DFT results

| Compound | Symmetry | Functional | Bulk modulus B [GPa] |
|---|---|---|---|
| LaRuSi | P4/nmm | r2SCAN meta-GGA | 70 |